Calculated properties

r²SCAN run on LaAgZn [Imm2] finished: per-atom electron population of the occupied Zn(3d) states = 9.9, Zn 3d-band center vs. E_F (occupied states) = -7.28 eV
r2SCAN+rVV10 with HSE06 band edges run on Cu2InAlTe4 [I-4, tetragonal], Al vacancy (V_Al), at the allowed chemical potentials that minimize its formation energy finished: formation energy with the Fermi level at midgap = 1.06 eV
r²SCAN run on CuVF6 [P-1, triclinic] finished: maximum local magnetic moment = 0.75 Bohr magnetons, magnetisation μ_0M = 0.00 T, magnetic energy difference ΔE = E_other − E_FM (lowest-energy other order) = -38 meV per magnetic atom
r2SCAN+SOC run on Sr2ZnZrS5 [Cmc21] (remark: The undoped crystal's own electrons and holes change the coefficient by 10 μV/K or more up to 10¹⁸ per cm³ at 900 K, and the second set's often at heavier doping and lower temperature too. Those values hang on the gap, and on giving electrons and holes the same relaxation time. r2SCAN usually makes a gap too narrow. HSE06 gives these bands a gap of 1.73 eV) finished: undoped Seebeck coefficient α at 600 K (scattering rate ∝ DOS) = -551 uV/K, undoped Seebeck coefficient α at 900 K (scattering rate ∝ DOS) = -517 uV/K
r²SCAN run on Co2Ir [C2/m, monoclinic] finished: Co spin moment magnitude (with SOC) = 2.10 Bohr magnetons, Ir spin moment magnitude (with SOC) = 0.78 Bohr magnetons, net spin moment with SOC = 4.81 μB per formula unit
r²SCAN run on PdCu4Ge [C2/m, monoclinic] finished: ρλ along the worst axis = 11.2 ×10⁻¹⁶ Ω m²
r²SCAN run on SrYB12 [Fm-3m, cubic] finished: volume-specific absorption cross-section σ_abs/V of a small sphere in H₂O (400–700 nm) = 4.9 μm²/μm³, volume-specific absorption cross-section σ_abs/V of a small sphere in H₂O (700–1350 nm) = 22 μm²/μm³
r2SCAN+rVV10 run on C8H10ClN3O [P-1, triclinic] finished: E_f = -0.2 eV/atom
r2SCAN+D3(BJ) run on zirconium trisulphide [P21/m, monoclinic], atomically thin sheet, 2-layer slab finished: cleaving energy = 0.4 J m⁻²
rVV10 run on Hf2TiTe6 [C2/m], sheet, 1 layer finished: work function Φ = 4.9 eV
r²SCAN run on TaMoCo4 [F-43m, cubic] finished: Drude plasma frequency = 3.39 eV, RMS Fermi velocity = 2.85 ×10⁵ m/s, ρ_0 × λ = 12.8 ×10⁻¹⁶ Ω m², current spin polarization = 22 %
r2SCAN+rVV10 run on Pa2N3Cl [C2/m, monoclinic] finished: V/N = 17 Å^3/atom
r²SCAN run on ordered CdSe0.2S0.8 [I-4, tetragonal] finished: net magnetization = 0.0 μB/atom
SevenNet-l3i5 (machine-learned potential) run on MgAs2O6 [P-31m, trigonal], uniaxially strained by -2.4% along [11-20], zero transverse strain finished: strain-induced change in total energy = 6.162 meV/atom, σ_uniaxial (tensile > 0) = -8.098 GPa
PBEsol+DMFT run on chromous oxide [P42/mmc, tetragonal] (remark: not the ground state) finished: largest long-lived d-shell local moment in the paramagnetic state = 3.796 Bohr magnetons, largest instantaneous d-shell magnetic moment = 3.874 Bohr magnetons
r²SCAN run on Zn5SnSi [P4/mmm, tetragonal], fixed Pd5SnSi cell finished: DOS within ~0.2 eV of E_F = 0.308 states/eV per atom
r²SCAN run on Hf2ZnGa [P4/mmm, tetragonal] finished: E_f = -0.3 eV/atom
r²SCAN run on MgScGaO4 [Imma, orthorhombic] finished: electron effective mass = 0.46 m0
r2SCAN+rVV10 with HSE06 band edges run on triclinic HfZrO4(001) [baddeleyite (001)]/Cu2ZnGeS4(001) junction finished: ΔE_v (HfZrO4 relative to Cu2ZnGeS4) = -3.03 eV, ΔE_c (HfZrO4 relative to Cu2ZnGeS4) = 0.67 eV
HSE06+SOC run on Cu3AsSeS3 [Cm], electrons finished: Seebeck coefficient (1e+18 cm⁻³ doping, 900 K) = 8 uV/K, Seebeck coefficient (1e+19 cm⁻³ doping, 900 K) = -162 uV/K, Seebeck coefficient (1e+20 cm⁻³ doping, 900 K) = -202 uV/K, Seebeck coefficient (1e+21 cm⁻³ doping, 900 K) = -86 uV/K
r²SCAN run on FeNi6Rh [P4/mmm] finished: theoretical VBM–CBM gap = 0.0 eV
r²SCAN run on Ni3RhB2 [C2/m, monoclinic] finished: avg. Bader vol. (Ni) = 10.3 Å³, avg. Bader vol. (Rh) = 15.3 Å³, avg. Bader vol. (B) = 7.0 Å³
HSE run on Ca2Al2Sn2O9 [Pbcn, orthorhombic], N incorporated on the O sublattice (N_O), crystallographic site 4c, frac. coords. [0, 0.47, 0.25] finished: (+/0) level relative to the valence band maximum = 1.30 eV, (+/0) level's depth below the conduction band minimum = 3.54 eV, (0/−) level relative to the valence band maximum = 2.87 eV, (0/−) level's depth below the conduction band minimum = 1.97 eV
r2SCAN+rVV10 run on SrPaCl6 [R-3] finished: linear pressure coefficient of E_g = -12.0 meV/GPa, theoretical V(dE_g/dV) = 0.22 eV, theoretical volume deformation potential of the minimum direct band gap = 0.22 eV, d ln μ/d ln V of the magnetic moment μ = 0.02, bulk modulus of elasticity = 18.3 GPa